DFT results

## ice XI (water)
r²SCAN+rVV10 results
shortest H–O distance: 0.99 Å

## Sr3Pt2Sb3 (Cmcm, No. 63)
r²SCAN+rVV10 results
shortest Pt–Sb distance: 2.68 Å
shortest Sr–Pt distance: 3.26 Å
shortest Sr–Sb distance: 3.27 Å

## CaPtAu3 (Cmcm, No. 63)
r2SCAN meta-GGA results
dNN(Au–Au): 2.71 Å
dNN(Pt–Pt): 2.73 Å
shortest Ca–Au distance: 3.01 Å

## Rh6Pt (C2/m, No. 12)
r2SCAN meta-GGA results
dNN(Rh–Rh): 2.66 Å
shortest Rh–Pt distance: 2.71 Å

## La3Ag2Ga (P-3m1, No. 164)
r2SCAN meta-GGA results
shortest La–Ga distance: 3.26 Å
shortest La–Ag distance: 3.27 Å

## Sc3RuPt2Ga3 (P-62m)
r2SCAN meta-GGA results
shortest Ru–Ga distance: 2.59 Å
shortest Pt–Ga distance: 2.68 Å
shortest Sc–Pt distance: 2.80 Å

## BaMn2AsN2 (P-1)
r2SCAN meta-GGA results
shortest Mn–N distance: 1.74 Å
shortest Mn–As distance: 2.43 Å
shortest Ba–N distance: 2.75 Å

## Ba2CuIn3 (Cm)
r2SCAN meta-GGA results
shortest Cu–In distance: 2.79 Å
shortest Ba–In distance: 3.44 Å
shortest Ba–Cu distance: 3.47 Å

## Sr2MgTcO6 (Fm-3m, No. 225)
r2SCAN meta-GGA results
shortest Tc–O distance: 1.90 Å
shortest Mg–O distance: 2.03 Å
shortest Sr–O distance: 2.78 Å

## titanium tin carbide MAX phase (P63/mmc, No. 194)
r2SCAN meta-GGA results
shortest Ti–C distance: 2.14 Å
shortest Ti–Sn distance: 2.96 Å

## NbCoPt6 (C2/m, No. 12)
r2SCAN meta-GGA results
dNN(Pt–Pt): 2.74 Å
shortest Nb–Pt distance: 2.76 Å
shortest Co–Pt distance: 2.77 Å

## LaRh3BP (Cmcm)
r2SCAN meta-GGA results
shortest Rh–B distance: 2.06 Å
shortest Rh–P distance: 2.27 Å
shortest La–Rh distance: 2.88 Å

## NiPd3Zn (C2/m, No. 12)
r2SCAN meta-GGA results
dNN(Ni–Ni): 2.44 Å
shortest Ni–Pd distance: 2.54 Å
shortest Pd–Zn distance: 2.58 Å

## Y4SbSe3 (Cmmm, No. 65)
r²SCAN+rVV10 results
shortest Y–Se distance: 2.85 Å
shortest Y–Sb distance: 3.00 Å

## Sc3HfTi2N6 (C2/m, No. 12)
r2SCAN meta-GGA results
shortest Ti–N distance: 2.16 Å
shortest Hf–N distance: 2.19 Å
shortest Sc–N distance: 2.21 Å

## Y2B6O10(OH)4·H2O (C2/c)
r²SCAN+rVV10 results
shortest H–O distance: 0.99 Å
shortest B–O distance: 1.36 Å
shortest Y–O distance: 2.28 Å

## Y2Ir3CuGe4 (P-4m2, No. 115)
r2SCAN meta-GGA results
shortest Ir–Ge distance: 2.41 Å
shortest Cu–Ge distance: 2.48 Å
shortest Y–Ir distance: 3.19 Å

## Na4MoO5 (P-1, No. 2)
r2SCAN meta-GGA results
shortest Mo–O distance: 1.80 Å
shortest Na–O distance: 2.23 Å

## VCoRh2 (P4/mmm, No. 123)
r2SCAN meta-GGA results
shortest Co–Rh distance: 2.61 Å
shortest V–Rh distance: 2.61 Å

## SrMgRhZn (R3m, No. 160)
r2SCAN meta-GGA results
shortest Rh–Zn distance: 2.54 Å
shortest Mg–Rh distance: 2.70 Å
shortest Sr–Mg distance: 3.22 Å

## Ac3Re2O10 (C2/m, No. 12)
r2SCAN meta-GGA results
shortest Re–O distance: 1.87 Å
shortest Ac–O distance: 2.48 Å

## RbNaMnI4 (P21/m, No. 11)
r²SCAN+U+rVV10 results
shortest Mn–I distance: 2.68 Å
shortest Na–I distance: 3.14 Å
shortest Rb–I distance: 3.54 Å

## Rb2Se2O7 (C2/c, No. 15)
r2SCAN meta-GGA results
shortest Se–O distance: 1.61 Å
shortest Rb–O distance: 2.87 Å

## SrPt2Au3 (P6/mmm, No. 191)
r2SCAN meta-GGA results
shortest Pt–Au distance: 2.76 Å
shortest Sr–Pt distance: 3.23 Å